## Li6NBr3 in P21/c
r2SCAN results
unit-cell volume (Z = 2): 354.6 Å³

## HgZn4S3Se2 in I-4m2
Stillinger-Weber (force field) results
cell volume: 438.8 Å³
number of formula units Z: 2

## K2AlF5 in P4/mmm
PBEsol results
volume of the unit cell: 129.0 Å³
number of atoms in the cell: 8

## ZrV2N3 in P4/nmm
r2SCAN+SOC results
cell volume V: 120.3 Å³
number of atoms in the cell: 12
volume per atom: 10.03 Å³

## ZnO in P4/nmm
vdW-DF2 results
unit cell volume: 58.52 Å³
number of atoms in the cell: 4
volume per atom: 14.63 Å³

## MgS2O6F2 in P-3
r2SCAN+rVV10 results
unit-cell volume (11 atoms): 143.2 Å³
volume per atom: 13.02 Å³

## Sc3FeC4 in Immm
r2SCAN results
conventional cell volume: 179.8 Å³
number of formula units Z: 2

## Rb2AuInI6 in P1
r2SCAN+rVV10 results
unit cell volume (Z = 1): 440.4 Å³

## Sc3Hf2ZrIr6 in Cmmm
HSE06 results
cell volume: 409.8 Å³
number of formula units Z: 2

## Sr2CaAl7 in P-4m2
LDA results
volume of the conventional unit cell: 232.2 Å³
number of atoms in the cell: 10
volume per atom: 23.22 Å³

## wurtzite AlP
r2SCAN results
cell volume V (Z = 2): 81.97 Å³

## AlSiP in Cm
PBEsol results
cell volume V: 244.9 Å³
number of atoms in the cell: 12

## Nb2Co7 in Fmmm
r2SCAN results
volume of the unit cell: 439.9 Å³
number of formula units Z: 4
volume per atom: 12.22 Å³

## Ca2La3Ge3 in P63/mcm
r2SCAN results
unit-cell volume: 469.6 Å³
number of atoms in the cell: 16

## Ni7Al in Fm-3m
optB86b-vdW results
unit cell volume: 346.9 Å³
number of atoms in the cell: 32

## YZr3C2O2 in R-3m
r2SCAN results
unit cell volume (hexagonal axes, Z = 3): 313.2 Å³
volume per atom: 13.05 Å³